First-principles data

PBEsol on HSE06 bands+SOC predicts that Sr2NH (space group R-3m) (+2.4% uniaxial strain along [11-20]) has an electron mobility at 300 K (mean over directions) of 61.60 cm²/(V s), an electron mobility at 300 K (along the stress) of 73.15 cm²/(V s) and an electron mobility at 300 K (across the stress, on average) of 55.83 cm²/(V s). PBEsol on HSE06 bands+SOC predicts that antifluorite lithium selenide (space group Fm-3m) has an electron mobility at 300 K (mean over directions) of 119.6 cm²/(V s) and a hole mobility at 300 K (mean over directions) of 28.61 cm²/(V s).